Within PBEsol+U, a neutral nickel vacancy defect in nickel mercury fluoride (NiHgF6) (R-3, rhombohedral) (32 atoms per supercell) is found to have a net magnetic moment of the simulation cell (spin only) of 2 μB and a maximum spin magnetic moment on a single atom of 0.156 μB.
A bismuth atom occupying a tin lattice site in tin tungsten oxide (SnWO5) (C2, monoclinic) (1 out of 4) was studied in GGA-PBEsol (remark: doubtful), where its net magnetic moment of the simulation cell (spin only) equals 0.197 μB and its maximum spin magnetic moment on a single atom equals 0.038 μB.
A neutral hydrogen interstitial in magnesium cadmium zinc telluride (MgCdZn4Te6) (P1, triclinic) (36 atoms per supercell) was studied in GGA-PBEsol (remark: doubtful: the moment doesn't fit the electron count, so bands are partly filled on this k-mesh), where its net magnetic moment of the simulation cell (spin only) equals 0.889 μB and its maximum spin magnetic moment on a single atom equals 0.104 μB.
A chromium atom occupying a molybdenum lattice site in vanadium tungsten molybdenum telluride (V2WMoTe8) (P3m1, trigonal) (1 out of 4) was studied in rVV10 (remark: doubtful: the moment doesn't fit the electron count, so bands are partly filled on this k-mesh), where its net magnetic moment of the simulation cell (spin only) equals 7.641 μB and its maximum spin magnetic moment on a single atom equals 1.172 μB.
An aluminum atom occupying a titanium lattice site in barium titanium nitride (BaTiN2) (P4/nmm, tetragonal) (1 out of 8) was studied in HSE (remark: doubtful), where its net magnetic moment of the simulation cell (spin only) equals 0.000 μB and its maximum spin magnetic moment on a single atom equals 0.000 μB.
Within OFR2, neutral gallium on the manganese site in magnesium manganese gallium nitride (Mg2MnGaN4) (Pmn21, orthorhombic) (32 atoms per supercell) is found to have a net magnetic moment of the simulation cell (spin only) of 4 μB and a maximum spin magnetic moment on a single atom of 1.560 μB.
Within r2SCAN+SOC, a neutral H vacancy (14-fold site) in EuMg2H6 (P4/mmm) (36-atom cell) (remark: doubtful) is found to have a net magnetic moment of the simulation cell (spin only) of 28.91 μB.
Within B3PW91, a neutral gallium vacancy defect in indium gallium aluminum nitride (In2GaAlN4) (P-42m, tetragonal) (32 atoms per supercell) is found to have a net magnetic moment of the simulation cell (spin only) of 3 μB and a maximum spin magnetic moment on a single atom of 0.470 μB.
Neutral arsenic on the tin site in potassium lead tin arsenide (K2PbSnAs2) (P3m1, trigonal) (24 atoms per supercell) was studied in MS-B86bl (remark: doubtful: the moment doesn't fit the electron count, so bands are partly filled on this k-mesh), where its net magnetic moment of the simulation cell (spin only) equals 0.556 μB and its maximum spin magnetic moment on a single atom equals 0.085 μB.
Within rev-vdW-DF2, Sn substituting for Sc in ScSCl (Pmmn) (1 in 8) (remark: doubtful) is found to have a net magnetic moment of the simulation cell (spin only) of 0.370 μB and a maximum spin magnetic moment on a single atom of 0.086 μB.
A neutral lutetium vacancy defect in lanthanum lutetium oxide (LaLuO3) (P63/mmc, hexagonal) (30 atoms per supercell) was studied in GGA-PBEsol, where its net magnetic moment of the simulation cell (spin only) equals 3 μB and its maximum spin magnetic moment on a single atom equals 0.291 μB.
A cobalt atom occupying a silver lattice site in rubidium potassium silver telluride (RbKAg2Te2) (P-3m1, trigonal) (1 out of 8) was studied in r2SCAN+rVV10, where its net magnetic moment of the simulation cell (spin only) equals 2 μB and its maximum spin magnetic moment on a single atom equals 1.932 μB.